Sc2Ru2Al (Immm) by DFT-r2SCAN -> elastic stiffness constant C11 170 GPa, elastic stiffness constant C12 143 GPa, elastic stiffness constant C13 91.6 GPa, elastic stiffness constant C22 250 GPa, elastic stiffness constant C23 80.5 GPa, elastic stiffness constant C33 176 GPa
Na4SnS4 (P-421c) by DFT-r2SCAN -> elastic stiffness constant C11 42.3 GPa, elastic stiffness constant C12 11.4 GPa, elastic stiffness constant C13 17.3 GPa, elastic stiffness constant C33 61.2 GPa, elastic stiffness constant C44 8.0 GPa, elastic stiffness constant C66 14.3 GPa
C6H8AgIN2 (P-1) by r²SCAN+rVV10 -> elastic stiffness constant C24 0.3 GPa, elastic stiffness constant C25 -0.1 GPa, elastic stiffness constant C26 -0.8 GPa, elastic stiffness constant C34 4.7 GPa, elastic stiffness constant C35 -3.5 GPa, elastic stiffness constant C36 1.2 GPa
Chevrel-phase Mo3Te4 by DFT-r2SCAN -> elastic stiffness constant C15 -9.5 GPa